We ran Boltzmann transport at a constant relaxation time (r2SCAN's bands fitted to HSE06's, with spin-orbit coupling) on m-LaVO₄ (temperature: 900, bands: hse06, doping: 19) and found that its n-type Seebeck coefficient S (10¹⁹ cm⁻³, 900 K, CRTA) is -641 μV K⁻¹, its conductivity effective mass m*c for 10¹⁹ cm⁻³ n-type doping at 900 K is 10.27 m_0, its electron Fermi-surface complexity factor (carrier density 10¹⁹ cm⁻³, T = 900 K) is 0.3, its peak thermoelectric power factor (PF) for electrons at 900 K with a constant relaxation time of 10 fs is 15.2 μW/(cm K²), its best-axis power factor S²σ at optimal electron doping at 900 K for a relaxation time of 10 fs is 18.8 μW/(cm K²) and its n-type PF_best/PF_worst at 900 K and the optimal doping for the best axis is 1.6. When Ti2Pt2AlSb (I-42d) is calculated with r²SCAN, the valence-band hole effective mass within the ab plane is 2.4 m_0 and the hole eff. mass (c direction) is 2.5 m_0. When Al3 Cu2 Sc1 (P6/mmm) is calculated with GGA-PBEsol, the lowest zone-center optical phonon frequency (negative if imaginary) is 62.93 1/cm. We ran r²SCAN on C2 In1 Na1 O6 (R3̄) and found that its calculated energy gap is 4.2 eV. We ran r2SCAN+rVV10 on Mg2Ga2SeS4 (P-3m1) (at 300 K) and found that its lattice heat conductivity is 9.2 W m⁻¹ K⁻¹, its lattice thermal conductivity without isotope scattering is 9.5 W m⁻¹ K⁻¹, its lattice thermal conductivity at a grain size of 100 nm is 5.8 W m⁻¹ K⁻¹, its thermal diffusivity due to phonons is 5.1 mm²/s, its constant-volume heat capacity is 1.81 MJ/(m³ K) and its heat-capacity-weighted anharmonic linewidth-to-frequency ratio in percent is 1.5. When C2 Ge1 Mo4 Zn1 (P6̄m2) is calculated with r²SCAN, the number of electrons in occupied 4d states per Mo atom is 5.2, the occupied Mo 4d band center relative to the Fermi level is -3.50 eV, the number of electrons in occupied 3d states per Zn atom is 9.9, the occupied Zn 3d band center relative to the Fermi level is -7.07 eV, the number of electrons in occupied 4s states per Ge atom is 1.4 and the occupied Ge 4s band center relative to the Fermi level is -9.36 eV. When C2/c Lu2SiO5(20-1) on Pnnm CaBr2(010) is calculated with r2SCAN+rVV10 with HSE06 band edges, the valence-band edge of Lu₂SiO₅ above that of CaBr₂ is -1.00 eV and the conduction-band edge of Lu₂SiO₅ above that of CaBr₂ is -0.37 eV. We ran r2SCAN + SOC on conduction-band electrons in Cd3 Hg1 Te4 (P4̄m2) (remark: The undoped crystal's own electrons and holes change the coefficient by 10 μV/K or more up to 10¹⁸ per cm³ at 900 K, and the second set's often at heavier doping and lower temperature too. Those values hang on the gap, and on giving electrons and holes the same relaxation time. r2SCAN usually makes a gap too narrow. HSE06 gives these bands a gap of 0.84 eV) and found that its Seebeck coefficient at 900 K and a carrier concentration of 1e+18 cm⁻³ is -246 μV K⁻¹ and its Seebeck coefficient at 900 K and a carrier concentration of 1e+19 cm⁻³ is -138 μV K⁻¹.